Formula & Space group & Theory & Result \\
\hline
tetragonal lanthanum tantalate (LaTaO$_4$) & P$\bar{4}$m2, no. 115 & DFT (LDA) & unit cell volume 71.84 Å³; number of formula units Z 1 \\
In3AlSb4 & R-3m & DFT (r2SCAN) & unit cell volume (hexagonal axes) 649.3 Å³; number of atoms in the cell 24; volume per atom 27.05 Å³ \\